How well do first-principles methods describe diamond cubic Sn?

TO phonon
- calculated, PBE0: 193 cm⁻¹
- calculated, optB86b-vdW: 177 cm⁻¹
- calculated, r²SCAN: 188 cm⁻¹
- calculated, rVV10: 170 cm⁻¹
- calculated, AM05: 179 cm⁻¹
- calculated, DFT-LDA: 185 cm⁻¹
- calculated, HSE: 194 cm⁻¹
- calculated, r2SCAN+rVV10: 192 cm⁻¹
- calculated, GGA-PBE: 172 cm⁻¹
- calculated, PET-OMAD, harmonic, on a structure that the potential relaxed and DFT didn't: 183 cm⁻¹
- calculated, vdW-DF-cx: 180 cm⁻¹
- calculated, OFR2: 186 cm⁻¹
- calculated, GGA-PBEsol: 180 cm⁻¹
- calculated, BEEF-vdW: 168 cm⁻¹
- measured: 196.7 cm⁻¹ (α, bulk sample, Raman)
- measured: 196 cm⁻¹ (α (diamond structure), 298 K, degenerate with LO)

Entropy at 300 K
- calculated, PET-OMAD-S (machine-learned potential): 45.04 J/(K mol Sn)
- calculated, r²SCAN: 42.95 J/(K mol Sn)
- calculated, GGA-PBEsol: 44.04 J/(K mol Sn)
- measured: 44 J/(mol K) (standard entropy, grey, 298 K)

Cohesive energy
- calculated, the RPA on formation and cohesion (on r2SCAN's orbitals): 3.34 eV/atom
- calculated, r2SCAN+rVV10: 3.47 eV/atom
- calculated, r²SCAN: 3.26 eV/atom
- calculated, GGA-PBE: 3.17 eV/atom
- measured: 3.12 eV per atom (α)
- measured: 72.2 kcal/mol, or 3.13 eV per atom (gray tin, atomization energy)
- measured: 304.2 kJ/mol, or 3.153 eV per atom (grey tin (diamond), 298 K, standard enthalpy of atomisation)
- measured: 303 kJ/mol, or 3.14 eV per atom (diamond structure)

C44
- calculated, BLYP: 21.56 GPa
- calculated, PET-OMAD-S (machine-learned potential): 24.66 GPa
- calculated, AM05: 28.43 GPa
- calculated, PW91: 26.08 GPa
- calculated, r2SCAN0: 40.2 GPa
- calculated, r²SCAN: 31.88 GPa
- calculated, r2SCAN+D3: 33.5 GPa
- calculated, GGA-PBE: 25.92 GPa
- calculated, DFT-LDA: 34.23 GPa
- calculated, rVV10: 23.69 GPa
- calculated, PBE0: 37 GPa
- calculated, PBE+D3(BJ): 26.29 GPa
- calculated, GGA-PBEsol: 27.75 GPa
- calculated, HSE: 34.1 GPa
- measured: 36.2 GPa (gray tin, 300 K)